{"formula": "Cs2Mo7O22", "sg": "C2/c, #15", "xc": "DFT-r2SCAN", "average electron effective mass [m_0]": 6.70}
{"formula": "C9H25NOPbSi2", "sg": "P-1, #2", "xc": "r2SCAN+rVV10", "average electron effective mass [m_0]": 18.00}
{"formula": "CdZnS2", "sg": "I-42d, #122", "xc": "DFT-r2SCAN", "average electron effective mass [m_0]": 0.18}
{"formula": "Sr3MgCo2O6", "sg": "C2", "xc": "DFT-HSE06", "remark": "not the ground state", "average electron effective mass [m_0]": 0.51}
{"formula": "PbSnS2", "sg": "Amm2", "case": "-1% biaxial strain in the (001) plane", "xc": "r2SCAN+rVV10", "average electron effective mass [m_0]": 0.21}
{"formula": "Sr2ZrTiO6", "sg": "Fm-3m, #225", "xc": "DFT-r2SCAN", "average electron effective mass [m_0]": 0.64}
{"formula": "Mg(ClO3)2·2H2O", "sg": "P21/c", "xc": "r2SCAN+rVV10", "average electron effective mass [m_0]": 2.60}
{"formula": "Ag3As11", "sg": "Cm, #8", "xc": "DFT-PBEsol", "remark": "doubtful: the gap is so narrow that the bands may be inverted", "average electron effective mass [m_0]": 0.19}
{"formula": "LiBa2AgP2", "sg": "P-6m2, #187", "xc": "r2SCAN+rVV10", "average electron effective mass [m_0]": 0.50}
{"formula": "Ti4Pt4GeSi3", "sg": "I-42m, #121", "xc": "DFT-PBEsol", "remark": "doubtful", "average electron effective mass [m_0]": 0.53}
{"formula": "Tl2SrF8", "sg": "C2/m, #12", "xc": "DFT-r2SCAN", "average electron effective mass [m_0]": 0.46}
{"formula": "KCdPO4", "sg": "Cmcm", "xc": "DFT-r2SCAN", "average electron effective mass [m_0]": 0.43}
{"formula": "SrCaSn", "sg": "P4/nmm, #129", "xc": "DFT-r2SCAN", "average electron effective mass [m_0]": 0.38}
{"formula": "Rb5Br2Cl3", "sg": "C2/m", "xc": "r2SCAN+rVV10", "average electron effective mass [m_0]": 0.43}
{"formula": "BaGeSi", "sg": "P213", "xc": "DFT-r2SCAN", "average electron effective mass [m_0]": 0.75}
{"formula": "Tl2MnNp2Se6", "sg": "C2/m, #12", "xc": "r2SCAN+rVV10", "average electron effective mass [m_0]": 11.00}